formula, space group, case, method, IS (119Sn) [mm/s]
Eu2SnF6, P-3m1, -, "r²SCAN+rVV10, calibrated", 4.60
SnI2Cl6, I4/m, element: Sn, "r²SCAN, calibrated", 0.97